With HSE06, we obtain for In$_{4}$GeS$_{4}$ (Pa-3, cubic) a M$_{tot}$ per f.u. of 0.00 μ_B.
Calculations on MgMn$_{2}$Al$_{5}$ (I4/mmm, tetragonal) with PBEsol yield a M$_{tot}$ per f.u. of 0.00 μ_B.
With r2SCAN+U, we obtain for RaCuP2O7 (P-1) a M$_{tot}$ per f.u. of 0.00 μ_B.
Calculations on K$_{4}$Zn$_{7}$Sn$_{6}$Sb$_{10}$ (R3c, rhombohedral) with HSEsol yield a M$_{tot}$ per f.u. of 0.00 μ_B.
Calculations on LaHSe (P6$_{3}$/mmc, hexagonal) with HSEsol yield a M$_{tot}$ per f.u. of 0.00 μ_B.
Calculations on RbVN2 (I-42d) with r2SCAN+rVV10 yield a M$_{tot}$ per f.u. of 0.00 μ_B.
With r2SCAN, we obtain for Sc$_{8}$Ti$_{7}$N$_{14}$ (P-1, triclinic) a M$_{tot}$ per f.u. of 0.00 μ_B.
With r2SCAN, we obtain for CaScS$_{2}$ (R-3m, rhombohedral) a M$_{tot}$ per f.u. of 0.00 μ_B.
With r2SCAN+rVV10, we obtain for BiTaS$_{2}$ (P-6m2, hexagonal) a M$_{tot}$ per f.u. of 0.00 μ_B.
Calculations on RbIr$_{2}$B$_{2}$ (I4/mmm, tetragonal) with r2SCAN+rVV10 yield a M$_{tot}$ per f.u. of 0.00 μ_B.
With r2SCAN+rVV10, we obtain for LaTiVO6 (P-1) a M$_{tot}$ per f.u. of 0.00 μ_B.
Calculations on Co$_{2}$RhPt$_{9}$ (P4/mmm, tetragonal) with r2SCAN yield a M$_{tot}$ per f.u. of 0.00 μ_B.
Calculations on CoCu$_{2}$ (P-6m2, hexagonal) with PBEsol (remark: another spin order may be lower) yield a M$_{tot}$ per f.u. of 1.53 μ_B.
Calculations on HfGeS4 (P2/m) with r2SCAN+rVV10 yield a M$_{tot}$ per f.u. of 0.00 μ_B.
Calculations on Ce$_{3}$Pd$_{3}$Bi$_{4}$ (I-43d, cubic) with PBE (remark: in its own antiferromagnetic order) yield a M$_{tot}$ per f.u. of 0.00 μ_B.
With PBEsol, we obtain for Zr$_{5}$In$_{3}$B (P6$_{3}$/mcm, hexagonal) a M$_{tot}$ per f.u. of 0.00 μ_B.